First-principles data

We ran r2SCAN+rVV10 with HSE06 band edges on fluorine substituting for tellurium (F_Te) in Zn4Te3Se (space group P-43m) and found that its (1+/1−) transition level above the valence band is 1.29 eV and its (1+/1−) transition level below the conduction band is 0.80 eV.

When MoAl2La3O9 (space group P-3m1) is calculated with r2SCAN+U, the distance to the convex hull is 73 meV/atom and the mass density is 6.74 g/cc.

We ran DFT (r2SCAN) on PdAu2Ga3 (space group Pmc21) and found that its volume per atom is 16.8 Å³ per atom.

When ZnMn3C (space group Pm-3m) is calculated with DFT (r2SCAN) (remark: without LO-TO splitting), the top zone-centre optical mode is 661 cm⁻¹.

When HfZn3 (space group Pm-3m) is calculated with MACE-MPA-0 (machine-learned potential), the lowest ω_opt(Γ) (< 0 if imaginary) is 105.3 cm⁻¹.

We ran r2SCAN+rVV10 on Fm-3m Co2MnGe(110) on Pm-3m SrTiO3(100), fit 3 and found that its d_min (film–substrate) is 2.03 Å and its interfacial dipole is 0.593 eV.

When Al5S6 (space group C2/m) is calculated with DFT (r2SCAN), the volume per atom is 17.3 Å³ per atom.

We ran DFT (r2SCAN) on LaPS (space group Pnma) and found that its Froehlich coupling parameter of the electron polaron is 0.622, its polaron binding energy for electrons is 19 meV, its electron polaron effective mass is 0.40 mₑ and its mean longitudinal optical phonon energy is 31 meV.

We ran DFT (r2SCAN) on RhBaSbO6 (space group P312) and found that its largest spin magnetic moment in an atom-centered sphere is 0.91 μ_B.

We ran EAM (force field) on Al3CuCo3 (space group R3m) (remark: doubtful: it relaxed to a cell whose proportions differ from the given one's by over 8%) and found that its B0 is 88 GPa.

When Li3AlH6 (space group R-3) is calculated with DFT (r2SCAN), the ε_inf is 3.47, the ionic part of the relative permittivity is 5.51, the refr. index is 1.86, the birefringence is 0.029, the sub-gap reflectivity R is 0.091 and the αe is 9.34 Å³ per formula unit.

We ran AM05 on NbSn2AlO6 (space group Amm2) (remark: doubtful: it includes the strain energy of another functional's geometry) and found that its formation energy per atom is -2.12 eV/atom.

When nitrogen substituting for oxygen (N_O) in NbCuO3 (space group P21/c) (4e site, x = 0.05, y = 0.06, z = 0.81, in the growth limit that most favours the defect) is calculated with r2SCAN with HSE06 band edges, the defect formation energy ΔHD,q (q = +1, EF = EV) is 2.06 eV, the defect formation energy ΔHD,q (q = 0, EF = EV) is 2.86 eV and the defect formation energy ΔHD,q (q = -1, EF = EV) is 3.98 eV.

We ran DFT (r2SCAN) on Ag3SiP7 (space group P21/m) and found that its distance to the convex hull is 23 meV/atom, its E_coh per atom is 3.42 eV/atom and its mass density is 4.58 g/cc.

When RhNi2Sb (space group P4/mmm) is calculated with DFT (r2SCAN), the ωp is 2.90 eV, the Fermi velocity vF (rms) is 2.96 ×10⁵ m/s, the λ × ρ0 is 18.2 ×10⁻¹⁶ Ω m², the ħω_p,min is 2.42 eV, the maximum plasma frequency is 3.11 eV and the ρλ along the most favorable axis is 16.3 ×10⁻¹⁶ Ω m².

We ran r2SCAN+rVV10 on Cr4AlCuTe8 (space group F-43m) and found that its average Cu Bader charge is 0.25 e, its average Al Bader charge is 1.98 e, its average Cr Bader charge is 1.02 e and its average Te Bader charge is -0.79 e.

When Lu2BC2 (space group I4/mmm) is calculated with DFT (PBEsol), the volume per atom is 12.9 Å³ per atom.

When electrons in PdZn2O4 (space group Imma) is calculated with r2SCAN + spin-orbit coupling (remark: The undoped crystal's own electrons and holes change the coefficient by 10 μV/K or more up to 10¹⁸ per cm³ at 300 K, up to 10¹⁹ at 600 K and up to 10²⁰ at 900 K, and the second set's often at heavier doping and lower temperature too. Those values hang on the gap, and on giving electrons and holes the same relaxation time. r2SCAN usually makes a gap too narrow. HSE06 gives these bands a gap of 1.53 eV), the peak relaxation-time-normalized power factor at 300 K with S at least 100 μV K⁻¹ in absolute value is 15 ×10¹⁰ W/(m K² s).

When Ni2GeF8 (space group C2/m) is calculated with r2SCAN+U, the formation energy per atom is -2.41 eV/atom.

We ran DFT (r2SCAN) on V2TiB (space group Cmcm) and found that its DOS at EF is 0.84 per eV per atom.

We ran r2SCAN+rVV10 shifted to the HSE06 gap on C18H24CdN10O6 (space group P-1) and found that its direct optical absorption onset E_onset at 1 μm⁻¹ is 4.74 eV, its theoretical absorption edge offset above Eg is 0.08 eV, its direct optical absorption onset E_onset at 10 μm⁻¹ is 5.79 eV, its α at 589 nm (direct transitions only) is 0.00 per μm and its ideal solar cell efficiency for a 0.5 μm thick absorber with direct absorption only is 0.0 %.

We ran PBEsol+DMFT on Ag3Ti5 (space group P-4m2) and found that its maximum long-time d-shell magnetic moment in the paramagnetic phase is 0.587 μ_B, its max. d-shell μ_inst is 1.766 μ_B and its ratio of the quasiparticle effective mass to the band mass is 1.323.

When U4Os7Be6 (space group Im-3m) is calculated with DFT (r2SCAN), the shear elastic modulus is 76 GPa and the Young modulus is 203 GPa.

When sodium (100) [Im-3m] on top of lead selenide (100) [Fm-3m] is calculated with r2SCAN+rVV10, the d_min (film–substrate) is 2.79 Å.